Calculated properties

- LaPtPb2Si (I4mm, No. 107): AM05 conventional cell volume (Z = 2) 241.2 Å³
- Ag8SiS6 (Pna21): HSE06+D3 volume of the unit cell (Z = 4) 1129 Å³
- fcc Pd: DFT-LDA unit cell volume 56.80 Å³, number of atoms in the cell 4
- B5P2AsBiSb (P1): DFT (PBEsol) cell volume 145.1 Å³, number of formula units Z 1
- In2AlP2As (Imm2, No. 44): PET-OMAD-S (machine-learned potential) volume of the conventional unit cell 293.6 Å³, number of atoms in the cell 12
- RuPt3Al4 (P4/mmm, No. 123): hybrid DFT (HSE06) conventional cell volume 111.7 Å³, number of atoms in the cell 8
- AgZnAlF6 (P-31c, No. 163): DFT (r2SCAN) unit cell volume 236.2 Å³, number of atoms in the cell 18
- Na5SrCaP3 (I-4m2, No. 119): DFT (PBE) unit cell volume 519.8 Å³, number of formula units Z 2
- YNiSi (P63/mmc, No. 194): MS-B86bl cell volume (6 atoms) 109.5 Å³
- Ni2Si (P-62m, No. 189): DFT (r2SCAN) conventional cell volume 96.46 Å³, number of atoms in the cell 9
- B2 ScCd (Pm-3m, No. 221): DFT (r2SCAN) unit cell volume (Z = 1) 43.68 Å³, volume per atom 21.84 Å³
- Nb3Rh (Pm-3n, No. 223): DFT (r2SCAN) unit-cell volume 136.2 Å³, number of atoms in the cell 8